Q: What does LDA give for PdPtF8 [Imm2] (remark: doubtful: it relaxed to a cell whose proportions differ from the given one's by over 8%)?
A: The conventional cell volume (20 atoms) is 234.1 Å³.

Task: estimate the MACE-MPA-0 (machine-learned potential) result for Ag2Hg2Cl3Br [Pmm2] (remark: doubtful: it relaxed to a cell whose proportions differ from the given one's by over 8%).
Answer: conventional cell volume 235.9 Å³ and number of atoms in the cell 8

Q: What does r²SCAN give for RuWCrN3 [P3m1] (remark: doubtful: the cells may be in different spin or electronic states, so their differences needn't come from the stated change)?
A: The conventional cell volume (6 atoms) is 57.85 Å³.

Q: What does HSE06+D3 give for C2H8ClN [C2/m]?
A: The conventional cell volume (Z = 4) is 450.5 Å³.

Q: What does r2SCAN+rVV10 give for Li2WO3(TeO3) [R3]?
A: The conventional cell volume (hexagonal axes) is 348.0 Å³, the number of atoms in the cell is 30 and the volume per atom is 11.60 Å³.

Task: estimate the GGA-PBE result for MnSbO4 [P-1].
Answer: conventional cell volume (Z = 2) 135.8 Å³

Task: estimate the PET-OMAD-S (machine-learned potential) result for ZrNbSi2Sb2 [P4mm].
Answer: conventional cell volume 113.0 Å³ and number of atoms in the cell 6

Q: What does r²SCAN give for NbV3C2P2 [P3m1]?
A: The conventional cell volume (8 atoms) is 93.52 Å³.

Q: What does GGA-PBEsol give for Cs2InBiBr6 [Fm-3m]?
A: The conventional cell volume (40 atoms) is 1583 Å³.

Q: What does HSE give for CsAg3Se2 [C2/m]?
A: The conventional cell volume (24 atoms) is 648.0 Å³.

Q: What does r²SCAN give for HoNbO4 [C2/c]?
A: The conventional cell volume (24 atoms) is 290.9 Å³.

Q: What does HSE give for Ag2ZrTe3 [C2/m]?
A: The conventional cell volume (24 atoms) is 685.9 Å³.